Q: What does r²SCAN shifted to the HSE06 gap give for lutetium oxyselenide [P-3m1]?
A: The E_onset (direct absorption, α = 1/μm) is 4.12 eV, the calculated absorption edge offset above Eg is 1.09 eV, the E_onset (direct absorption, α = 10/μm) is 4.99 eV, the 589 nm absorption coefficient due to k-conserving transitions is 0.00 per μm and the η_max of an ideal 0.5 μm thick solar cell (direct transitions only) is 0.2 %.